52.7SiO2–20.3La2O3–14.9Ta2O5–12.2TiO2 glass (mol%) by a learned potential => density 4.950 g/cm³, number density 68.904 atoms/nm³, mean coordination of the cations 5.499
YB4 in #127 by r²SCAN => density 4.33 g/cm³, energy above competing phases -115 meV/atom, cohesive energy 6.44 eV/atom, states at Fermi level 0.10 per eV per atom; vs experiment: density = 4.36 g/cm³ (tetragonal, theoretical (X-ray) density)
Mg8Pt2Bi3 in #65 by r²SCAN (remark: elastically unstable) => density 6.60 g/cm³
Li4In7AlGe4Sb4 in P3m1 by r²SCAN+rVV10 => density 5.30 g/cm³, energy above competing phases 44 meV/atom, cohesive energy 3.04 eV/atom
Hf4CuAl in #123 by r²SCAN => density 11.55 g/cm³, mean distance to the nearest neighbour 2.889 Å, lattice constant a 3.188 Å, lattice constant c 11.38 Å, mean distance from the Hf site to its 12 nearest neighbours 3.047 Å
Be15CdSn16P32 in #81 by r²SCAN => density 4.02 g/cm³, energy above competing phases 12 meV/atom, cohesive energy 3.69 eV/atom
Y2Mn2O7 in #227 by r²SCAN+rVV10 => density 5.51 g/cm³, energy above competing phases -84 meV/atom, cohesive energy 6.25 eV/atom
ScHf2TaC4 in #166 by r²SCAN => density 10.76 g/cm³, energy above competing phases 73 meV/atom, cohesive energy 7.78 eV/atom, states at Fermi level 0.15 per eV per atom
Cu2Co3O4 in Pca21 by r²SCAN+U => density 5.67 g/cm³, energy above competing phases 52 meV/atom
FeMo3S8 in #6 by r²SCAN => density 4.44 g/cm³, energy above competing phases 49 meV/atom, cohesive energy 4.58 eV/atom, states at Fermi level 0.10 per eV per atom
glassy Fe63Zr20P17 by r²SCAN (remark: a learned potential made the glass) => density 6.94 g/cm³
amorphous Zr70Sr30 oxynitride with 20% N by r²SCAN+rVV10 (remark: a learned potential made the glass) => density 5.130 g/cm³, Young's modulus 102.876 GPa, mean coordination of the cations 6.052, mean bond length 2.283 Å, formation energy -3.127 eV/atom
AgHg2GaS4 in #121 by r²SCAN+rVV10 => density 6.29 g/cm³, energy above competing phases 24 meV/atom, cohesive energy 2.91 eV/atom
MnTi3O6 in R-3 by r²SCAN => density 4.64 g/cm³, energy above competing phases 24 meV/atom, cohesive energy 6.41 eV/atom, states at Fermi level 0.32 per eV per atom
FeTaO4 in #2 by r²SCAN+U+rVV10 => density 7.96 g/cm³
CdInAsS in #160 by r²SCAN => density 5.127 g/cm³, mean distance to the nearest neighbour 2.573 Å, lattice constant a 4.252 Å, lattice constant c 20.74 Å, mean distance from the As site to its 4 nearest neighbours 2.608 Å
amorphous Hf81Al19 oxide by r²SCAN+rVV10 (remark: a learned potential made the glass) => density 8.680 g/cm³, Young's modulus 160.236 GPa, mean coordination of the cations 6.147, mean bond length 2.071 Å, formation energy -3.646 eV/atom
37Al2O3–63SiO2 glass (mol%) by r²SCAN+rVV10 (remark: a learned potential made the glass) => density 2.67 g/cm³
YInSe2 in #166 by r²SCAN+rVV10 => density 5.34 g/cm³, energy above competing phases 32 meV/atom, cohesive energy 4.59 eV/atom
NH4PbCl3 in #62 by r²SCAN+rVV10 => density 3.72 g/cm³, energy above competing phases 22 meV/atom, cohesive energy 3.29 eV/atom
Ti2CO2 in #12 by r²SCAN+rVV10 => density 4.05 g/cm³, energy above competing phases 174 meV/atom, cohesive energy 6.93 eV/atom
74.7SiO2–20SrO–5.3La2O3 glass (mol%) by r²SCAN+rVV10 (remark: a learned potential made the glass) => density 3.28 g/cm³
LiThHfN3 in #62, NSP calculation by r²SCAN => density 10.39 g/cm³, cohesive energy 6.31 eV/atom
Ta3TiCr2Pt2 in #107 by r²SCAN => density 14.62 g/cm³, mean distance to the nearest neighbour 2.678 Å, lattice constant a 4.452 Å, lattice constant c 12.43 Å, mean distance from the Cr site to its 14 nearest neighbours 2.858 Å